DFT results

- CrWN2 in R3m: r²SCAN (remark: not the ground state) total spin moment 3.00 μB/formula unit
- Co4Pd3Ni3 in #156: GGA-PBEsol (remark: another spin order may be lower) magnetic moment 9.87 μB per formula unit
- Sr2Os2O7 in #44: r²SCAN total magnetic moment 0.00 μB per formula unit
- Mn3Ga in Fm-3m: GGA-PBEsol (remark: not the ground state) net magnetic moment 2.91 μB/formula unit
- TaVGe in #189: HSE total magnetic moment 1.36 μB per formula unit
- calcite-type vanadium borate: GGA-PBE magnetic moment 2.0 μB per formula unit
- chalcopyrite BeGeP2: r²SCAN total magnetic moment per formula unit 0.00 μB
- La3Cu2 in #12: r²SCAN (remark: the magnetic order is undecided) magnetic moment 0.00 μB per formula unit
- Pb2MnMoO6 in #12: r²SCAN total magnetic moment per formula unit 0.00 μB
- K2Zn(CO3)2 in #81: r²SCAN total magnetic moment per formula unit 0.00 μB
- ScCoCuIn in F-43m: HSE (remark: doubtful; other calculations of this phase find no net moment) net magnetic moment 1.77 μB per formula unit
- Fe2Pd in #187: GGA-PBE (remark: another spin order may be lower) total magnetic moment 5.82 μB per formula unit
- Fr2LiAmBr6 in #225: r2SCAN+rVV10 net moment 6.0 μB/formula unit
- CuGa3O6 in #148: r²SCAN magnetic moment 0.00 μB/formula unit
- L12-ordered CoNi3: r2SCAN+rVV10 (remark: doubtful) magnetic moment per formula unit 4.17 μB
- Li2OsNbO6 in #146: HSE total spin moment per formula unit 0.00 μB